Calculated properties

Within r²SCAN, CuHo2S [#63] is found to have a volume of the conventional unit cell (16 atoms) of 333.9 Å³ and a volume per atom of 20.87 Å³.